Computed values

## largely disordered Ba<sub>3</sub>Be/a-Al<sub>2</sub>O<sub>3</sub>, interfacial oxygen 4.5 nm⁻²
r²SCAN results
remark: a learned potential made the glass
work function of the parted electrode: 2.443 eV

## AcB12H12 (space group P31c)
r²SCAN results
net spin moment (with spin-orbit coupling): 0.96 μB per formula unit

## Mo<sub>2</sub>SiP (space group Pmc2<sub>1</sub>, orthorhombic), superlattice with 1/1 periodicity
HSE results
remark: doubtful: the average over energy may be far from the value at the Fermi level itself, and can even change the other way
density of states within about 0.4 eV of the Fermi level: 0.403 states/eV per atom

## K<sub>2</sub>YCrSe<sub>4</sub> (space group P2/m, monoclinic)
r²SCAN+rVV10 results
energy of formation: -1.5 eV per atom

## Ca<sub>3</sub>Ni<sub>7</sub>B<sub>2</sub> (space group R-3m, rhombohedral)
r²SCAN results
shear modulus: 59 GPa
Young's modulus: 151 GPa

## manganese(III) fluoride (space group Pbam, orthorhombic)
r²SCAN+U shifted to the HSE06 gap results
calculated onset above band gap: 1.57 eV
onset of direct absorption at 10 per μm: 3.35 eV
direct absorption at 589 nm: 0.00 per μm
efficiency of an ideal solar cell 0.5 μm thick by direct absorption: 1.0 %

## Nb<sub>5</sub>AlAs<sub>2</sub> (space group I4/mcm, tetragonal)
r²SCAN results
unscreened plasma energy of free electrons: 3.15 eV
least unscreened plasma energy over polarisations: 2.85 eV
lowest plasmon: 20.69 eV
sunlight absorbed by an opaque piece: 41 %
daylight through a 10 nm film: 18 %
width of hyperbolic range: 0.00 eV

## olivine-type Mg2SiS4 (space group Pnma), Si on S's site, site 8d at 0.17 0.52 0.25
r²SCAN with HSE06 band edges results
remark: further charges may be stable
unpaired electrons (charge +4): 0.00
unpaired electrons (charge +2): 0.00
unpaired electrons (charge +1): 1
unpaired electrons (charge 0): 0.00
unpaired electrons (charge -1): 1
unpaired electrons (charge -2): 0.00

## Cs<sub>3</sub>Ba<sub>4</sub>(CO<sub>3</sub>)<sub>3</sub>F<sub>5</sub> (space group P6<sub>3</sub>mc, hexagonal)
r²SCAN+SOC results
r2SCAN gap with the coupling: 5.56 eV

## K<sub>4</sub>SiS<sub>4</sub> (space group P4<sub>2</sub>/nmc, tetragonal)
r²SCAN+rVV10 results
bulk modulus: 26 GPa

## NPbSc3(110) (space group Pm-3m)
r²SCAN+rVV10 results
work function: 3.0 eV

## Ba2LaTaO6 (space group C2/m)
r²SCAN with HSE06 band edges results
p type limit above valence band: 1.52 eV
n type limit below conduction band: 0.26 eV

## Na<sub>6</sub>Cd<sub>2</sub>O<sub>2</sub>(O<sub>2</sub>)<sub>3</sub> (space group P-6m2, hexagonal)
G0W0@HSE06 results
least direct gap by G0W0 from HSE06: 3.64 eV
excess of the least direct gap over the band gap by G0W0 from HSE06: 0.00 eV

## Hf<sub>2</sub>Zr<sub>2</sub>C<sub>3</sub> (space group C2/m, monoclinic)
r²SCAN results
superconducting temperature at other mu star (0.10): 0.35 K
superconducting temperature at other mu star (0.16): 0.00 K

## SrLaBi (space group I4/mmm, tetragonal)
r²SCAN+rVV10 results
electrons per atom (filled shells, La 5d): 2.4
band centre from the Fermi level (filled shells, La 5d): -1.41 eV
electrons per atom (filled shells, La 4f): 0.1
band centre from the Fermi level (filled shells, La 4f): -1.12 eV
electrons per atom (filled shells, Bi 6s): 1.7
band centre from the Fermi level (filled shells, Bi 6s): -10.86 eV

## lead titanate (space group P2<sub>1</sub>/m, monoclinic)
r²SCAN results
electron Frohlich coupling: 3.89
electron polaron binding: 212 meV
hole Frohlich coupling: 4.35
hole polaron binding: 245 meV
hole polaron mass: 8.5 m_e
mean longitudinal polar phonon: 52 meV

## Cs<sub>3</sub>B<sub>6</sub>H<sub>12</sub>S<sub>4</sub>Br (space group P6<sub>3</sub>mc, hexagonal)
r²SCAN results
remark: signs depend on the cell's orientation
ions' part of the Pockels coefficient (r33): 0.68 pm/V
ions' part of the Pockels coefficient (r13): -0.26 pm/V
ions' part of the Pockels coefficient (r51): -0.11 pm/V

## ZrNiCuAl (space group P6<sub>3</sub>mc, hexagonal)
r²SCAN results
states at the Fermi level per eV per atom of its element (Zr 4d): 0.87
states at the Fermi level per eV per atom of its element (Ni 3d): 0.52
states at the Fermi level per eV per atom of its element (Cu 3d): 0.14
states at the Fermi level per eV per atom of its element (Al 3p): 0.37

## a-Sn<sub>0.8</sub>Ga<sub>0.2</sub>O<sub>1.9</sub>–GaN interface
dielectric-dependent PBE0 results
remark: a learned potential made the glass
calculated insulator gap: 3.06 eV

## La<sub>5</sub>Zn<sub>2</sub>N<sub>2</sub> (space group Ima2, orthorhombic)
r²SCAN+rVV10 results
energy of formation: -0.8 eV per atom

## Y2ScIr4Ga3 (space group P-4m2)
r²SCAN results
states at the Fermi level per eV per atom of its element (Y 4d): 0.54
states at the Fermi level per eV per atom of its element (Sc 3d): 0.63
states at the Fermi level per eV per atom of its element (Ir 5d): 0.37
states at the Fermi level per eV per atom of its element (Ga 4s): 0.055
states at the Fermi level per eV per atom of its element (Ga 4p): 0.41

## clinopyroxene CaMnSi<sub>2</sub>O<sub>6</sub>
HSE results
electronic permittivity: 2.94
refractive index: 1.72
birefringence: 0.038
reflectance below the gap: 0.069
electronic polarisability: 10.9 Å³ per formula unit
observed: refractive index 1.738 (johannsenite, at 589 nm, greatest principal value)

## Hf<sub>2</sub>Ti<sub>5</sub> (space group R-3m, rhombohedral), double counting: fixed, bands: pbesol, kelvin: 600
PBEsol+DMFT at 600 K with a fixed double counting, paramagnetic results
paramagnet's gap by DMFT: 0.0 eV
mass enhancement by DMFT: 1.37
electronic heat capacity coefficient γ by DMFT, per formula unit: 26.8 mJ/(mol K²)
paramagnet's largest lasting local moment along one axis by DMFT: 0.69 μB
largest instantaneous local moment along one axis by DMFT: 1.79 μB

## Al<sub>2</sub>IrO<sub>6</sub> (space group P4<sub>2</sub>/mnm, tetragonal)
r²SCAN results
energy of formation: -2.1 eV per atom